DFT results

Calculations on interstitial O (O_{i}) in okayamalite (Ca2SiB2O7) with HSE06 yield a charge-state transition level (+1/+2) referenced to the VBM of 0.41 eV, a charge-state transition level (+1/+2) under the CBM of 7.31 eV, a charge-state transition level (0/+1) referenced to the VBM of 0.93 eV, a charge-state transition level (0/+1) under the CBM of 6.79 eV, a charge-state transition level (-1/0) referenced to the VBM of 2.52 eV and a charge-state transition level (-1/0) under the CBM of 5.20 eV. With r²SCAN with HSE06 band edges, we obtain for B on Ge's site in GeSi3 [P-4m2] a charge-state transition level (-1/0) referenced to the VBM of 0.03 eV and a charge-state transition level (-1/0) under the CBM of 0.90 eV. With HSE06, we obtain for the F-O pair (F_{C}–O_{i}) in 4H-SiC a charge-state transition level (0/+1) referenced to the VBM of 2.84 eV and a charge-state transition level (0/+1) under the CBM of 0.30 eV. Calculations on a S-on-Se antisite (S_{Se}) in As2Se2S [C2/m] (on the 4i (0.27, 0, 0.33) site) with r²SCAN+rVV10 with HSE06 band edges yield a charge-state transition level (-2/0) referenced to the VBM of 0.76 eV and a charge-state transition level (-2/0) under the CBM of 0.35 eV. Calculations on a Hf-site vacancy (V_{Hf}) in Ba2HfTiO6 [P4mm] with HSE06 (remark: further charges may be stable) yield a charge-state transition level (-4/+1) referenced to the VBM of 1.15 eV and a charge-state transition level (-4/+1) under the CBM of 2.90 eV. With r²SCAN with HSE06 band edges, we obtain for Mg on Al's site in Ca2Al2O5 [Fmmm] (site 8g at 0.32 0 0) (remark: further charges may be stable) a charge-state transition level (-1/0) referenced to the VBM of 0.80 eV and a charge-state transition level (-1/0) under the CBM of 4.36 eV. With HSE06, we obtain for F at the Se position (F_{Se}) in Ca2SiSe4 [Pnma] (Wyckoff 4c, x = 0.41, y = 0.25, z = 0.25) a charge-state transition level (-1/+1) referenced to the VBM of 2.19 eV and a charge-state transition level (-1/+1) under the CBM of 1.26 eV. With DD-RSH-CAM, we obtain for Ti at the Ta position (Ti_{Ta}) in B-Ta2O5 [C2/c] a charge-state transition level (-2/-1) referenced to the VBM of 4.27 eV. Calculations on Cl on N's site in amorphous AlN (mean over sites) with HSE06 (remark: this method failed its lab check in oxides; a learned potential made the glass; the carrier often lies away from the defect) yield a charge-state transition level (+1/+2) referenced to the VBM of 2.39 eV, a charge-state transition level (+1/+2) under the CBM of 1.12 eV, a charge-state transition level (0/+1) referenced to the VBM of 2.22 eV and a charge-state transition level (0/+1) under the CBM of 1.30 eV. With HSE06, we obtain for Cl on O's site in MgSO4·H2O [C2/c] (site 4e at 0 0.88 0.25) a charge-state transition level (-1/+1) referenced to the VBM of 4.13 eV and a charge-state transition level (-1/+1) under the CBM of 3.54 eV. Calculations on Zr at the Pa position (Zr_{Pa}) in K3PaSn2S6 [C2/m] with r²SCAN+rVV10 with HSE06 band edges yield a charge-state transition level (-1/0) referenced to the VBM of 0.02 eV and a charge-state transition level (-1/0) under the CBM of 2.04 eV. With DD-RSH-CAM, we obtain for interstitial Zr (Zr_{i}) in BaZrN2 [P4/nmm] (remark: further charges may be stable) a charge-state transition level (0/+1) referenced to the VBM of 2.37 eV and a charge-state transition level (0/+1) under the CBM of 0.00 eV. Calculations on an O-site vacancy (V_{O}) in C6H2PO2F5 [P2_1] (at (0.26, 0.17, 0.03), Wyckoff 2a) with DD-RSH-CAM yield a charge-state transition level (+1/+2) referenced to the VBM of 0.84 eV, a charge-state transition level (+1/+2) under the CBM of 6.53 eV, a charge-state transition level (0/+1) referenced to the VBM of 1.79 eV and a charge-state transition level (0/+1) under the CBM of 5.58 eV. With HSE06, we obtain for O at the N position (O_{N}) in WN2 [Fd-3m] (remark: further charges may be stable) a charge-state transition level (0/+1) referenced to the VBM of 1.38 eV and a charge-state transition level (0/+1) under the CBM of 0.00 eV. Calculations on Ni on Mg's site in La2MgGeO6 [R-3] with r²SCAN with HSE06 band edges (remark: further charges may be stable) yield a charge-state transition level (0/+2) referenced to the VBM of 1.53 eV, a charge-state transition level (0/+2) under the CBM of 4.46 eV, a charge-state transition level (-2/0) referenced to the VBM of 4.93 eV and a charge-state transition level (-2/0) under the CBM of 1.07 eV. With HSE06, we obtain for C at the N position (C_{N}) in Al11O15N [P1] a charge-state transition level (-1/0) referenced to the VBM of 3.07 eV and a charge-state transition level (-1/0) under the CBM of 2.89 eV. With HSE06, we obtain for Au on Si's site next to In on Si's site in diamond cubic Si [Fd-3m] a charge-state transition level (0/+1) referenced to the VBM of 0.22 eV, a charge-state transition level (0/+1) under the CBM of 0.93 eV, a charge-state transition level (-1/0) referenced to the VBM of 0.66 eV, a charge-state transition level (-1/0) under the CBM of 0.49 eV, a charge-state transition level (-2/-1) referenced to the VBM of 1.07 eV and a charge-state transition level (-2/-1) under the CBM of 0.07 eV. Calculations on the Sn-Sn pair (Sn_{Hf}–Sn_{Hf}) in m-HfO2 with r²SCAN yield a charge-state transition level (-2/0) referenced to the VBM of 3.74 eV. Calculations on P at the Si position (P_{Si}) in kyanite (Al2SiO5) (on the 2i (0.21, 0.7, 0.07) site) with DD-RSH-CAM yield a charge-state transition level (-1/+1) referenced to the VBM of 7.87 eV, a charge-state transition level (-1/+1) under the CBM of 2.12 eV, a charge-state transition level (-3/-1) referenced to the VBM of 8.82 eV and a charge-state transition level (-3/-1) under the CBM of 1.17 eV. Calculations on a H interstitial defect (H_{i}) in Bi6ZnO7(PO4)2 [C2] with HSE06 yield a charge-state transition level (-1/+1) referenced to the VBM of 3.31 eV and a charge-state transition level (-1/+1) under the CBM of 0.75 eV. Calculations on F at the Te position (F_{Te}) in CdInSbTe [R3m] with HSE06 yield a charge-state transition level (0/+1) referenced to the VBM of 0.81 eV and a charge-state transition level (0/+1) under the CBM of 0.00 eV. Calculations on Li at the Sr position (Li_{Sr}) in SrGeTeO6 [P312] with r²SCAN with HSE06 band edges (remark: further charges may be stable) yield a charge-state transition level (-1/0) referenced to the VBM of 1.54 eV and a charge-state transition level (-1/0) under the CBM of 3.59 eV. Calculations on Sc at the W position (Sc_{W}) in 2H-WSe2 [P6_3/mmc] with DD-RSH-CAM (remark: further charges may be stable) yield a charge-state transition level (-1/0) referenced to the VBM of 0.48 eV, a charge-state transition level (-1/0) under the CBM of 1.04 eV, a charge-state transition level (-2/-1) referenced to the VBM of 0.91 eV and a charge-state transition level (-2/-1) under the CBM of 0.60 eV. With r²SCAN, we obtain for the N-Ti pair (N_{O}–Ti_{Ga}) in monoclinic Ga2O3 (remark: at or just beyond a band edge in HSE06) a charge-state transition level (-1/0) referenced to the VBM of 3.64 eV. With r²SCAN with HSE06 band edges, we obtain for N at the S position (N_{S}) in Ag2MgSnS4 [I-4] a charge-state transition level (-1/0) referenced to the VBM of 0.86 eV and a charge-state transition level (-1/0) under the CBM of 1.06 eV. With DD-RSH-CAM, we obtain for an In-on-Sr antisite (In_{Sr}) in brownmillerite Sr2In2O5 [Ima2] (remark: further charges may be stable) a charge-state transition level (-1/+1) referenced to the VBM of 3.23 eV and a charge-state transition level (-1/+1) under the CBM of 0.33 eV. Calculations on F at the O position (F_{O}) in Pd(IO3)2 [Pbca] (Wyckoff 8c, x = 0.24, y = 0.72, z = 0.29) with r²SCAN+rVV10 with HSE06 band edges yield a charge-state transition level (0/+1) referenced to the VBM of 1.28 eV, a charge-state transition level (0/+1) under the CBM of 1.57 eV, a charge-state transition level (-1/0) referenced to the VBM of 1.60 eV and a charge-state transition level (-1/0) under the CBM of 1.25 eV. With HSE06, we obtain for Y at the Cd position (Y_{Cd}) in cubic CdSe [F-43m] (remark: further charges may be stable) a charge-state transition level (0/+1) referenced to the VBM of 1.51 eV and a charge-state transition level (0/+1) under the CBM of 0.01 eV. With HSE06, we obtain for In on Si's site in In2Si2O7 [C2/m] (remark: further charges may be stable) a charge-state transition level (-1/0) referenced to the VBM of 1.32 eV and a charge-state transition level (-1/0) under the CBM of 3.40 eV. Calculations on interstitial Sr (Sr_{i}) in Sr3WO6 [R-3] with DD-RSH-CAM (remark: further charges may be stable) yield a charge-state transition level (+1/+2) referenced to the VBM of 4.54 eV and a charge-state transition level (+1/+2) under the CBM of 1.82 eV. Calculations on N at the O position (N_{O}) in alarsite (AlAsO4) (Wyckoff 6c, x = 0.12, y = 0.71, z = 0.79) with r²SCAN with HSE06 band edges yield a charge-state transition level (0/+1) referenced to the VBM of 1.45 eV, a charge-state transition level (0/+1) under the CBM of 4.83 eV, a charge-state transition level (-1/0) referenced to the VBM of 3.67 eV and a charge-state transition level (-1/0) under the CBM of 2.61 eV. Calculations on interstitial Ge (Ge_{i}) in Al2Ge2O7 [C2/c] with r²SCAN with HSE06 band edges (remark: further charges may be stable) yield a charge-state transition level (+2/+4) referenced to the VBM of 1.46 eV, a charge-state transition level (+2/+4) under the CBM of 4.16 eV, a charge-state transition level (0/+2) referenced to the VBM of 3.63 eV and a charge-state transition level (0/+2) under the CBM of 1.99 eV.